Calculated properties

rhombohedral Te<sub>2</sub>As<sub>2</sub>S (space group R-3m, rhombohedral) by vdW-DF-cx → hole mass (harmonic mean over directions) 0.295 m_e
monoclinic promethium osmium oxide (Pm<sub>3</sub>Os<sub>2</sub>O<sub>10</sub>) (space group C2/m, monoclinic) by DFT (r2SCAN) → nearest neighbours (Os–O) 1.90 Å, nearest neighbours (Pm–O) 2.36 Å
NiRhO4 (space group P2/m) by r²SCAN+U → unscreened plasma energy of free electrons 3.06 eV, least unscreened plasma energy over polarisations 2.25 eV, lowest plasmon 9.90 eV, plasmonic quality −ε1/ε2 at 633 nm 0.25, sunlight absorbed by an opaque piece 54 %, daylight through a 10 nm film 48 %
monoclinic sodium ruthenium oxide (Na<sub>2</sub>RuO<sub>3</sub>) (space group C2/m, monoclinic) by DFT (r2SCAN) → energy above hull 0.0 meV/atom, cohesive energy 4.36 eV/atom, density 4.86 g/cm³
InHF2 (space group P63/mmc) by mBJ → hole mass (harmonic mean over directions) 2.551 m_e
film of rhombohedral LiPb(10-11) on β-Lu<sub>2</sub>Si<sub>2</sub>O<sub>7</sub>(110) by r²SCAN+rVV10 (remark: this method failed a lab check: work of separation) → work of separation 0.88 J/m²
monoclinic intermetallic Sr<sub>3</sub>Cu<sub>2</sub>Ga<sub>4</sub> (space group C2/m, monoclinic) by DFT (r2SCAN) → net moment 0.00 μB/atom
orthorhombic barium cadmium sulfide (BaCdS<sub>2</sub>) (space group Pnma, orthorhombic) by hybrid DFT (HSE06) → theoretical least direct gap 2.64 eV